We ran Boltzmann equation in PET-MAD, on a structure that the potential relaxed and DFT didn't on As4 Cd2 Si1 Sn1 [I-4] (temperature: 300, grain: 50) and found that its fractional contribution of the wave-like channel to κ$_{ph}$ at T = 300 K from the BTE using a machine-learning potential (MLP) is 1.01 %, its Γ$_{4ph}$/Γ$_{total}$ of heat-carrying modes (300 K, BTE, ML potential) is 12.2 %, its phonon mean-free-path at a normalised accumulated thermal conductivity of 0.5 at 300 K (Peierls–Boltzmann equation, ML interatomic potential) is 205.3 nm, its lattice thermal conductivity κ$_a$ at 300 K (Boltzmann transport, ML potential) is 6.84 W/(m·K), its lattice thermal conductivity along the b axis at 300 K from the Boltzmann transport equation with a machine-learning potential is 6.84 W/(m·K) and its κ$_L$ along c at 300 K (MLIP-BTE) is 6.29 W/(m·K).
When CaBi2Te4 [R-3m] (temperature: 300) is calculated with Boltzmann equation in PET-MAD, on a structure that the potential relaxed and DFT didn't, the fractional contribution of the wave-like channel to κ$_{ph}$ at T = 300 K from the BTE using a machine-learning potential (MLP) is 6.63 %, the Γ$_{4ph}$/Γ$_{total}$ of heat-carrying modes (300 K, BTE, ML potential) is 8.2 %, the phonon mean-free-path at a normalised accumulated thermal conductivity of 0.5 at 300 K (Peierls–Boltzmann equation, ML interatomic potential) is 26.7 nm, the lattice thermal conductivity κ$_a$ at 300 K (Boltzmann transport, ML potential) is 2.45 W/(m·K), the lattice thermal conductivity along the b axis at 300 K from the Boltzmann transport equation with a machine-learning potential is 2.45 W/(m·K) and the κ$_L$ along c at 300 K (MLIP-BTE) is 0.63 W/(m·K).
When ordered Mg$_{0.75}$Hg$_{0.25}$Se [P-4m2] (temperature: 300) is calculated with Boltzmann equation in PET-MAD, on a structure that the potential relaxed and DFT didn't, the fractional contribution of the wave-like channel to κ$_{ph}$ at T = 300 K from the BTE using a machine-learning potential (MLP) is 4.06 %, the Γ$_{4ph}$/Γ$_{total}$ of heat-carrying modes (300 K, BTE, ML potential) is 17.8 %, the phonon mean-free-path at a normalised accumulated thermal conductivity of 0.5 at 300 K (Peierls–Boltzmann equation, ML interatomic potential) is 15.4 nm, the lattice thermal conductivity κ$_a$ at 300 K (Boltzmann transport, ML potential) is 3.15 W/(m·K), the lattice thermal conductivity along the b axis at 300 K from the Boltzmann transport equation with a machine-learning potential is 3.15 W/(m·K) and the κ$_L$ along c at 300 K (MLIP-BTE) is 1.10 W/(m·K).
We ran Boltzmann equation in PET-MAD, on a structure that the potential relaxed and DFT didn't on Tl$_3$YO$_6$ (thallium yttrium oxide) [Ia-3] (temperature: 300, grain: 50) and found that its fractional contribution of the wave-like channel to κ$_{ph}$ at T = 300 K from the BTE using a machine-learning potential (MLP) is 17.86 %, its Γ$_{4ph}$/Γ$_{total}$ of heat-carrying modes (300 K, BTE, ML potential) is 5.0 %, its phonon mean-free-path at a normalised accumulated thermal conductivity of 0.5 at 300 K (Peierls–Boltzmann equation, ML interatomic potential) is 60.5 nm, its lattice thermal conductivity κ$_a$ at 300 K (Boltzmann transport, ML potential) is 3.80 W/(m·K), its lattice thermal conductivity along the b axis at 300 K from the Boltzmann transport equation with a machine-learning potential is 3.80 W/(m·K) and its κ$_L$ along c at 300 K (MLIP-BTE) is 3.80 W/(m·K).